{"formula": "orthorhombic CuGe2SeTe2", "sg": "Imm2, no. 44", "xc": "PET-OMat-S (machine-learned potential)", "unit cell volume [Å³]": 311.2, "number of formula units Z": 2, "volume per atom [Å³]": 25.93}
{"formula": "cubic CdSc2O4", "sg": "Fd-3m, no. 227", "xc": "DFT-PBEsol", "unit cell volume [Å³]": 718.3, "number of atoms in the cell": 56}
{"formula": "cubic Zr4NiPd3Sn4", "sg": "P-43m, no. 215", "xc": "DFT-r2SCAN", "unit cell volume [Å³]": 250.1, "number of atoms in the cell": 12, "volume per atom [Å³]": 20.84}
{"formula": "Ag2Zn2AlInSe6", "sg": "P1", "xc": "PET-MAD-S 1.6 (machine-learned potential)", "unit cell volume [Å³]": 300.3, "number of formula units Z": 1, "volume per atom [Å³]": 25.02}